First-principles data

crystal  space group  functional  result
tantalum monoxide  P4/nmm  DFT-PBEsol  volume of the unit cell (Z = 2) 45.10 Å³
Al2CuNi  P4/mmm  PET-OMat-S (machine-learned potential)  volume of the unit cell (Z = 1) 50.31 Å³
Al5Mg2LiTe10  I-4  r2SCAN+rVV10  volume of the unit cell 2284 Å³; number of formula units Z 4
Sr2CeNpP4  P2/m  r2SCAN+rVV10  volume of the unit cell (8 atoms) 209.0 Å³